r2SCAN+rVV10 run on Ba2CuSn3 (space group Fmmm), (0 1 2) face finished: E_vac − EF = 3.40 eV